Calculated properties

MoWTe₄ [P6̄m2, no. 187]
functional: DFT (PBEsol)
calculated E_gap: 0.68 eV

Ge₃Se₂Br₂ [C2/c, no. 15]
functional: r²SCAN+rVV10
net spin moment: 0.00 Bohr magnetons per atom

B1 LaP, temperature: 300, doping: 20
functional: a constant relaxation time in PBEsol with spin-orbit coupling
Seebeck coefficient at 300 K and an electron concentration of 10²⁰ cm⁻³ in the constant relaxation time approximation: -39 uV/K
S (p-type, 10²⁰ cm⁻³, 300 K, constant τ): -4 uV/K

TlLiSe [Pnma, no. 62]
functional: a calculation of effective masses (r²SCAN on HSE06+D3's structure, without spin-orbit coupling)
hole effective mass in the lightest direction: 0.33 m_e
hole effective mass in the heaviest direction: 1.60 m_e
VB1–VB2 splitting at the VBM: 0.83 eV
closest approach in energy of the next band to the lowest conduction band in the vicinity of the CBM: 0.00 eV
minimum energy spacing between the highest and second-highest valence bands near the band edge: 0.51 eV
direction-averaged effective mass of electrons or holes, whichever is heavier (r2SCAN): 0.46 m_e

Ga₂AlAs₂Bi [I4̄m2, no. 119]
functional: PET-MAD-S 1.6 (machine-learned potential)
minimum optical phonon frequency ω_min at the Γ point (imaginary modes negative): 60.75 cm-1

BiMgSr [I4/mmm, no. 139], no spin
functional: r2SCAN meta-GGA
cell volume per atom: 31.3 Å³/atom

V₂C [P3̄m1, no. 164]
functional: WC
calculated E_gap: 0.00 eV
experiment: VC0.5 (alloy, orthorhombic, Pbcn): band gap = 0 eV (a metal, no gap)

NiTi₂B₂H [Cmmm, no. 65]
functional: DFT (PBE)
mass density: 5.39 g/cm³
decomposition energy ΔEd (compound minus competing phases): 42 meV atom⁻¹
atomization energy per atom: 5.74 eV atom⁻¹
density of states at the Fermi level: 0.36 per eV per atom

GdBiI6 [R3]
functional: r²SCAN+rVV10
mass density: 5.45 g/cm³
decomposition energy ΔEd (compound minus competing phases): 1 meV atom⁻¹
atomization energy per atom: 3.00 eV atom⁻¹

GaS [R-3m], sheet, 1 layer
functional: PET-OMAD-S+D3(BJ) (machine-learned potential)
cleaving energy: 0.45 J/m^2

TcCr₂Li₄O₇ [P1, no. 1]
functional: r²SCAN+rVV10
energy gain of the FM state over the most stable alternative spin configuration: -97.3 meV per magnetic atom

CuPt-ordered GaInP₂
functional: DFT (PBEsol)
E_f: -0.27 eV atom⁻¹

MnSrAsF [P4/nmm, no. 129]
functional: r2SCAN meta-GGA
mass density: 5.06 g/cm³
decomposition energy ΔEd (compound minus competing phases): -55 meV atom⁻¹
atomization energy per atom: 4.42 eV atom⁻¹

AgYSe₂ [R3̄m, no. 166]
functional: HSE06 hybrid DFT
calculated E_gap: 2.51 eV

ScNbB3 [Cmcm]
functional: r2SCAN meta-GGA
E_f: -0.87 eV atom⁻¹

C [Fd-3m]
functional: DFT (PBEsol)
mass density: 3.555 g/cm³
mean nearest-neighbour distance: 1.539 Å
a: 3.554 Å
C-site bond length averaged over the 4 nearest neighbours: 1.539 Å
experiment: density = 3.52 g/cm³ (diamond, 300 K), a = 3.567 Å (diamond, 300 K)

Ni₄MgSc [F4̄3m, no. 216]
functional: r2SCAN meta-GGA
mass density: 6.45 g/cm³
atomization energy per atom: 4.44 eV atom⁻¹
density of states at the Fermi level: 0.65 per eV per atom

L12 ScAl3 [Pm-3m], at 5 GPa
functional: DFT (PBE)
cell volume per atom: 16.4 Å³/atom

TaHfCN [P3m1, no. 156]
functional: r2SCAN meta-GGA
phonon-limited in-plane resistivity ρab at 300 K: 38.52 μΩ·cm
phonon contribution to the c-axis resistivity at 300 K: 19.29 μΩ·cm
total EPC strength λ: 0.405
average distance an electron travels between collisions at 300 K: 10.27 nm

PdCsBr₃ [Fmmm, no. 69]
functional: r²SCAN+rVV10
cell volume per atom: 40.4 Å³/atom

SrCa3Pb2 [Pn-3m]
functional: r2SCAN meta-GGA
calculated E_gap: 0.77 eV

RhCoV [I4mm, no. 107]
functional: r2SCAN meta-GGA
E_f: -0.20 eV atom⁻¹

WKRbO₄ [Cmcm, no. 63]
functional: r²SCAN, of the electrons alone, at long wavelengths
refractive index n: 1.565
birefringence Δn: 0.009

4H-SnS₂, isolated sheet, 2 layers
functional: PET-OMat-S+D3(BJ) (machine-learned potential)
cleaving energy: 0.33 J/m^2

Rh₃Y₂Ge [P6₃/mmc, no. 194]
functional: r2SCAN meta-GGA
mass density: 8.77 g/cm³
decomposition energy ΔEd (compound minus competing phases): 27 meV atom⁻¹
atomization energy per atom: 5.64 eV atom⁻¹
density of states at the Fermi level: 0.67 per eV per atom

CoNiSi2 [P4/mmm]
functional: DFT (PBEsol)
cell volume per atom: 10.6 Å³/atom

CdIn2Te4 [I-42m]
functional: r²SCAN+rVV10
net spin moment: 0.00 Bohr magnetons per atom

FeMn₂Cl₆ [P4₂/mnm, no. 136]
functional: r²SCAN+U
maximum on-site magnetic moment: 4.49 μB
magnetization: 0.00 T
energy gain of the FM state over the most stable alternative spin configuration: -31 meV per magnetic atom

BeScLiP₂ [P3m1, no. 156]
functional: r2SCAN meta-GGA
modulus of rigidity (G): 66 GPa
E: 159 GPa

TiCo2Rh [P4/mmm], no spin
functional: r2SCAN meta-GGA
cell volume per atom: 12.1 Å³/atom

ThLu₃ [Pm3̄m, no. 221]
functional: r2SCAN meta-GGA
mass density: 10.49 g/cm³
decomposition energy ΔEd (compound minus competing phases): 50 meV atom⁻¹
atomization energy per atom: 4.68 eV atom⁻¹
density of states at the Fermi level: 1.27 per eV per atom

Sb₂Se₂Te [R3̄m, no. 166], isolated sheet, 2 layers
functional: PET-OMat-S+D3(BJ) (machine-learned potential)
cleaving energy: 0.38 J/m^2